| formula | symmetry | theory | result |
|---|---|---|---|
| tetragonal Sr$_5$Ca$_4$Mg | P4/mmm, tetragonal | r²SCAN | atomisation energy per atom 1.89 eV per atom; mass density 2.19 g cm⁻³ |
| Hg2IrF6 | P42/mnm | r²SCAN+rVV10 | atomisation energy per atom 3.09 eV per atom; mass density 6.67 g cm⁻³; SOC-corrected formation energy -1.504 eV per atom |
| monoclinic Ra$_2$BiAmO$_6$ | C2/m, monoclinic | r²SCAN | atomisation energy per atom 4.95 eV per atom; mass density 9.60 g cm⁻³; SOC-corrected formation energy -2.497 eV per atom |
| monoclinic Rb$_2$BaNpSe$_4$ | P2/m, monoclinic | r²SCAN+rVV10 | atomisation energy per atom 4.22 eV per atom; mass density 5.22 g cm⁻³; SOC-corrected formation energy -1.777 eV per atom |